Formula  Symmetry  System  Functional  Remark  Result
Ag₂ZnIn₂S₅  Cm, monoclinic  V_Ag center, Wyckoff 2a (0.21, 0, 0.21), at the chemical potential limit that most favors the defect  r²SCAN with HSE06 band edges  -  formation energy with Fermi level at valence band top (charge +1) 1.34 eV; formation energy with Fermi level at valence band top (charge 0) 0.77 eV; formation energy with Fermi level at valence band top (charge -1) 0.88 eV
Mo₂SeS₃  P3m1, trigonal  F_S center, Wyckoff 1a (0, 0, 0.37), at the chemical potential limit that most favors the defect  r²SCAN+rVV10 with HSE06 band edges  further charges may be stable  formation energy with Fermi level at valence band top (charge +1) 0.64 eV; formation energy with Fermi level at valence band top (charge -1) 2.97 eV
Cu2CdGeSeS3  Cm  Nd on Cd's site, in the growth that favours it most  r²SCAN with HSE06 band edges  -  formation energy with Fermi level at valence band top (charge +1) 0.81 eV; formation energy with Fermi level at valence band top (charge 0) 2.20 eV; formation energy with Fermi level at valence band top (charge -1) 3.81 eV
Ba₄MgSi₂N₆  Fddd, orthorhombic  P_Si center, under the most favorable growth conditions for the defect  r²SCAN with HSE06 band edges  -  formation energy with Fermi level at valence band top (charge +1) -1.67 eV; formation energy with Fermi level at valence band top (charge 0) 0.87 eV; formation energy with Fermi level at valence band top (charge -1) 4.22 eV
Lu₃B₅O₁₂  Pmna, orthorhombic  Si_B center, Wyck. 4h, x/a = 0, y/b = 0.46, z/c = 0.15, allowed chemical potentials that minimize the defect's E_f  r²SCAN with HSE06 band edges  further charges may be stable  formation energy with Fermi level at valence band top (charge +1) -3.40 eV
CdZnS₂  Pna2₁, orthorhombic  Li_Zn center, under the most favorable growth conditions for the defect  r²SCAN with HSE06 band edges  further charges may be stable  formation energy with Fermi level at valence band top (charge +2) 1.42 eV; formation energy with Fermi level at valence band top (charge +1) 1.39 eV; formation energy with Fermi level at valence band top (charge 0) 1.12 eV; formation energy with Fermi level at valence band top (charge -1) 1.52 eV
BaAgScSe₃  P2₁/m, monoclinic  Mg_Sc center, under the most favorable growth conditions for the defect  r²SCAN+rVV10 with HSE06 band edges  -  formation energy with Fermi level at valence band top (charge 0) 0.70 eV; formation energy with Fermi level at valence band top (charge -1) 0.73 eV
C14H14BrNO5  P21  Br vacancy, in equilibrium with the phases into which the crystal would decompose  r²SCAN+rVV10 with HSE06 band edges  -  formation energy with Fermi level at valence band top (charge 0) 1.38 eV
antifluorite Na2Se  Fm-3m  Ca on Na's site, in the growth that favours it most  r²SCAN+rVV10 with HSE06 band edges  -  formation energy with Fermi level at valence band top (charge +1) -2.06 eV; formation energy with Fermi level at valence band top (charge 0) 0.90 eV
V₂O₅  Cc, monoclinic  Vac_V center, Wyckoff 4a (0, 0.13, 0), at the chemical potential limit that most favors the defect  r²SCAN with HSE06 band edges  -  formation energy with Fermi level at valence band top (charge -4) 15.08 eV; formation energy with Fermi level at valence band top (charge -5) 16.98 eV
Y₃GaS₆  Cmc2₁, orthorhombic  S_Ga center, under the most favorable growth conditions for the defect  r²SCAN with HSE06 band edges  -  formation energy with Fermi level at valence band top (charge +3) 0.74 eV; formation energy with Fermi level at valence band top (charge +2) 0.76 eV; formation energy with Fermi level at valence band top (charge +1) 1.03 eV; formation energy with Fermi level at valence band top (charge 0) 1.81 eV; formation energy with Fermi level at valence band top (charge -1) 2.88 eV; formation energy with Fermi level at valence band top (charge -2) 5.09 eV
AgCuCdSiSe4  I-4  Si vacancy, in the growth that favours it most  r²SCAN with HSE06 band edges  further charges may be stable  formation energy with Fermi level at valence band top (charge +2) 2.34 eV; formation energy with Fermi level at valence band top (charge +1) 2.80 eV; formation energy with Fermi level at valence band top (charge 0) 3.27 eV; formation energy with Fermi level at valence band top (charge -1) 3.66 eV; formation energy with Fermi level at valence band top (charge -2) 4.74 eV; formation energy with Fermi level at valence band top (charge -3) 6.26 eV
Ge₂ON₂  Cmc2₁, orthorhombic  C_O center, Δμ from equilibrium with the host's decomposition products  r²SCAN with HSE06 band edges  further charges may be stable  formation energy with Fermi level at valence band top (charge -2) 11.74 eV
3C-SiC  -  Si_C center, under the most favorable growth conditions for the defect  r²SCAN with HSE06 band edges  -  formation energy with Fermi level at valence band top (charge +1) 3.12 eV; formation energy with Fermi level at valence band top (charge 0) 3.71 eV
kesterite Cu₂ZnGeS₄  -  F_S center, under the most favorable growth conditions for the defect  r²SCAN with HSE06 band edges  further charges may be stable  formation energy with Fermi level at valence band top (charge +1) 0.47 eV; formation energy with Fermi level at valence band top (charge -1) 2.44 eV
ScF₃  Pm-3m, cubic  Ti_Sc center, under the most favorable growth conditions for the defect  r²SCAN with HSE06 band edges  -  formation energy with Fermi level at valence band top (charge +1) -5.46 eV; formation energy with Fermi level at valence band top (charge 0) 0.15 eV; formation energy with Fermi level at valence band top (charge -1) 7.84 eV
BiSbTe₃  P2/m, monoclinic  Hf_Bi center, under the most favorable growth conditions for the defect  r²SCAN+rVV10 with HSE06 band edges  further charges may be stable  formation energy with Fermi level at valence band top (charge +1) 0.24 eV; formation energy with Fermi level at valence band top (charge 0) 0.88 eV
TiGeO₄  Cmmm, orthorhombic  V_O center, Wyck. 4h, x/a = 0.2, y/b = 0, z/c = 0.5, allowed chemical potentials that minimize the defect's E_f  r²SCAN with HSE06 band edges  further charges may be stable  formation energy with Fermi level at valence band top (charge +2) -3.17 eV; formation energy with Fermi level at valence band top (charge +1) -0.47 eV; formation energy with Fermi level at valence band top (charge 0) 2.32 eV
SrMgNiH₄  P2₁3, cubic  V_Sr center, Δμ from equilibrium with the host's decomposition products  r²SCAN with HSE06 band edges  -  formation energy with Fermi level at valence band top (charge -1) 4.31 eV; formation energy with Fermi level at valence band top (charge -2) 5.47 eV
In6MoO12  R-3  In on Mo's site, in the growth that favours it most  r²SCAN with HSE06 band edges  -  formation energy with Fermi level at valence band top (charge 0) 5.18 eV; formation energy with Fermi level at valence band top (charge -3) 8.24 eV
Ag₂HgSiS₄  Pmn2₁, orthorhombic  Al_Si center, under the most favorable growth conditions for the defect  r²SCAN with HSE06 band edges  further charges may be stable  formation energy with Fermi level at valence band top (charge +1) 1.12 eV; formation energy with Fermi level at valence band top (charge -1) 1.13 eV
tetragonal PbTiO₃  -  Tiᵢ center, under the most favorable growth conditions for the defect  r²SCAN with HSE06 band edges  -  formation energy with Fermi level at valence band top (charge +1) 3.87 eV; formation energy with Fermi level at valence band top (charge 0) 6.70 eV
InGa₇As₈  F-43m, cubic  Ga_In center, under the most favorable growth conditions for the defect  r²SCAN with HSE06 band edges  Its formation energy is below zero at every Fermi level, so either the crystal takes up this defect in bulk, or a competing phase that would limit it isn't listed  formation energy with Fermi level at valence band top (charge 0) -0.29 eV
β-SiB₃  -  As_Si center, 8i site at (0.23, 0.25, 0.56), under the growth conditions most favorable for the defect  r²SCAN with HSE06 band edges  -  formation energy with Fermi level at valence band top (charge +1) -0.35 eV; formation energy with Fermi level at valence band top (charge 0) 1.57 eV